compound	symmetry	method	remark	result
AsFe6Sn	P-6m2	DFT (PBE)	-	cell volume V (8 atoms) 106.1 Å³; volume per atom 13.27 Å³
CuSe2Y	P3m1	r2SCAN+SOC	-	unit cell volume 108.8 Å³; number of atoms in the cell 4
Li4PbSb2	R-3m	HSE06 hybrid DFT	-	unit-cell volume (hexagonal axes) 470.8 Å³; number of atoms in the cell 21
β-brass (CuZn)	Pm-3m	r2SCAN meta-GGA	-	volume of the unit cell 24.86 Å³; number of atoms in the cell 2
AlIr4Mn2Tl	P4/mmm	DFT (PBEsol)	not the ground state	conventional cell volume (8 atoms) 115.2 Å³; volume per atom 14.40 Å³
NbS4Te2W2	Cm	HSE06+D3(BJ)	-	unit-cell volume (18 atoms) 344.2 Å³
AgCo2Sn	F-43m	MACE-MPA-0 (machine-learned potential)	-	unit cell volume 242.0 Å³; number of atoms in the cell 16
Al10LuOs2	Cmcm	r2SCAN meta-GGA	-	unit cell volume 831.5 Å³; number of formula units Z 4
SnCd3SSe3	I4mm	r2SCAN meta-GGA	-	volume of the conventional unit cell (16 atoms) 373.9 Å³
In2Mg2S5	P-3m1	r2SCAN+rVV10	-	volume of the unit cell (9 atoms) 200.2 Å³
InN6Sc5	Cm	WC	-	conventional cell volume 324.0 Å³; number of atoms in the cell 24
A-type O3Y2	P-3m1	r2SCAN meta-GGA	-	unit-cell volume (5 atoms) 67.71 Å³
TaW7	P-4m2	DFT-LDA	-	unit cell volume 126.9 Å³; number of atoms in the cell 8; volume per atom 15.86 Å³
TaNbMn4	P-3m1	r2SCAN meta-GGA	-	unit-cell volume 173.5 Å³; number of formula units Z 2; volume per atom 14.46 Å³
α-AlAsO4	-	MACE-MPA-0+D3(BJ) (machine-learned potential)	-	conventional cell volume (18 atoms) 251.0 Å³
ordered Sn0.5Ge0.5Si2N4	Pm	DFT (PBE)	-	unit-cell volume 168.1 Å³; number of atoms in the cell 14; volume per atom 12.01 Å³
O10Sr4Zr3	I4/mmm	SevenNet-l3i5+D3(BJ) (machine-learned potential)	-	unit cell volume (34 atoms) 510.0 Å³
PtP2	C2/c	DFT (PBE)	-	unit-cell volume (Z = 4) 206.8 Å³
Hf3Pt6Ti	Amm2	DFT (PBEsol)	-	unit cell volume 335.5 Å³; number of formula units Z 2; volume per atom 16.77 Å³
ZnSiPBi	Cc	r2SCAN meta-GGA	-	volume of the unit cell 382.2 Å³; number of atoms in the cell 16; volume per atom 23.89 Å³
CaCs2SSe3Zn2	Cm	PET-OMat-S (machine-learned potential)	-	volume of the unit cell 539.8 Å³; number of atoms in the cell 18
CrS	P6_3/mmc	PET-OMat-S (machine-learned potential)	not the ground state	cell volume 59.46 Å³; number of atoms in the cell 4
AgVZr	P4/nmm	AM05	-	unit cell volume 103.4 Å³; number of atoms in the cell 6
CaGeIn	C2/m	r2SCAN meta-GGA	-	cell volume V 294.1 Å³; number of formula units Z 4; volume per atom 24.51 Å³